DFT results

crystal	space group	theory	result
Ba5Ca2Ta3O15	I4/m	HSE06	sizes of the largest moments within atomic spheres (O) 0.21 μB
HfTi5Zn4	P4/mmm	r²SCAN	elastic constant (C11) 173 GPa; elastic constant (C12) 86.2 GPa; elastic constant (C13) 107 GPa; elastic constant (C33) 146 GPa; elastic constant (C44) 109 GPa; elastic constant (C66) 82.5 GPa